Calculated properties

formula  symmetry  system  method  result
Ruddlesden-Popper Sr2TiO4  I4/mmm  interstitial O  r2SCAN with HSE06 band edges  full width at half maximum of the emission band at 300 K for hole capture at charge -2 0.61 eV
Hf6 N8 Nb1  No. 225  -  anisotropic Eliashberg theory in r2SCAN  anisotropic Eliashberg T_c (r2SCAN) 12.6 K
Hf1 Sc2  No. 12  -  DFT (r2SCAN)  electronic density of states N(E_F) with SO coupling 0.78 per eV per atom; cohesive energy with SOC 4.67 eV/atom
RbPd2Se3  P-3m1  -  r2SCAN+rVV10  m* of holes parallel to the (001) plane 0.81 m₀; effective mass of holes in the c direction 35 m₀
Ba3 In2 O6  No. 139  -  r2SCAN+rVV10  rigidity modulus 43 GPa; modulus of elasticity in tension 114 GPa
ordered Ba0.5Sr0.5As  No. 189  (11-20) slab, top layer half a plane of Sr, then 2 Ba, from the bulk band edges  r2SCAN+rVV10  surface ionization potential 2.71 eV
Co1 Fe1 Ir2  No. 119  -  r2SCAN + SOC  magnetic polarization J (spin only) 1.07 T
FeB-type HfSi  -  under biaxial strain of +0.5% in the (100) plane  DFT (PBEsol)  lowest ω_opt(Γ) (< 0 if imaginary) 109.7 cm^-1
Be1 Br4 In1 Na1  No. 11  -  r2SCAN+rVV10  formation energy from the elements -1.21 eV/atom
rhombohedral yttrium oxyfluoride (0001) covered by tetragonal titanium trialuminide (001)  -  -  r2SCAN+rVV10  shortest interfacial contact distance 2.06 angstrom; interfacial dipole shift 1.53 eV
Ga1 Pt1 Sr2  No. 38  -  rev-vdW-DF2  formation energy from the elements -0.70 eV/atom
Nb2WPd  Cmmm  -  DFT (r2SCAN)  stiffness coefficient c44 38.6 GPa; stiffness coefficient c55 65.2 GPa; stiffness coefficient c66 115 GPa